First-principles data

| crystal | symmetry | method | result |
|---|---|---|---|
| platinum | - | DFT (PBEsol) | unit cell volume 59.90 Å³; number of atoms in the cell 4 |
| ZrTaSi2 | Pmc2_1, no. 26 | PET-OMat-S (machine-learned potential) | unit cell volume 131.3 Å³; number of formula units Z 2; volume per atom 16.41 Å³ |